{"formula": "B2 PdMn", "sg": "No. 221", "xc": "r2SCAN", "remark": "not the ground state", "unit cell volume (Z = 1) [Å³]": 30.17}